DFT results

NH4P (P21/c) by CCSD(T) on pairs of molecules (with Hartree-Fock, MP2 and D4 for the rest) → coupled-cluster CCSD(T) lattice energy E_latt 48.6 kJ mol⁻¹